cubic LaAgZn2 (No. 225) | PBEsol | mean atomic volume 19.9 Å³/atom
monoclinic TiSn9O20 (No. 12), Sn_i | HSE06 (remark: further charges may be stable) | (2+/+) defect level above the top of the valence band 3.20 eV | (2+/+) defect level below the bottom of the conduction band 0.07 eV | (+/0) defect level above the top of the valence band 3.25 eV | (+/0) defect level below the bottom of the conduction band 0.02 eV
rhombohedral Bi10Se3 (No. 166), (10-11) face, outermost layer Se, subsurface Bi and Bi | r²SCAN+rVV10 | specific surface energy 0.57 J m-2
monoclinic palladium selenite (PdSeO3) (No. 11), F_O, Wyckoff position 4f (0.3, 0.54, 0.29), chemical potentials set by the host's decomposition products | r²SCAN+rVV10 with HSE06 band edges | defect formation enthalpy with the Fermi energy at midgap 1.14 eV
orthorhombic Mg3Ag5 (No. 65) | LDA | compression modulus 96 GPa
MoPt2-type VPt2, (010)-plane biaxial strain: -2.25% | r²SCAN | lowest zone-center optical phonon frequency (negative if imaginary) 107.5 1/cm
ScMgPt2 (P4/mmm) | r²SCAN+rVV10 | compression modulus 148 GPa
Rb3Cu8S6 (C2/m) | r²SCAN | ε_2^inter(3 eV) 3.3 | ε_2^inter(5 eV) 5.6
Cs2AlF5 (Pmn21) | r²SCAN | hole mass along the a-axis 28 m_e
orthorhombic Sc(TeO3)F (No. 52), V_O, Wyckoff site 8e at 0.06, 0.55, 0.59, growth conditions giving the lowest defect formation energy | r²SCAN with HSE06 band edges | defect formation enthalpy with the Fermi energy at midgap 2.46 eV
triclinic MnAlNbO5 (No. 2) | r²SCAN+U | density 4.21 g cm⁻³ | formation energy ΔE_cp relative to the most competing phases 76 meV per atom
Al(111) in contact with MgF2(101) (rutile type) | r²SCAN+rVV10 (remark: this method failed a lab check: a work of adhesion's change between two substrates) | W_sep 0.33 J m-2 | work of adhesion (limited to the metal's work of cohesion) 0.33 J m-2 | Young contact angle θ_Y 133 deg